Calculations on Mg6Ni2Sn [Immm] with r2SCAN yield an energy above hull of 58 meV/atom, a cohesive energy of 2.65 eV/atom, a states at Fermi level of 0.41 per eV per atom, an unenhanced Sommerfeld coefficient of 8.82 mJ/(mol K²), a density of 3.69 g/cm³ and a formation energy with spin-orbit coupling of -0.111 eV/atom.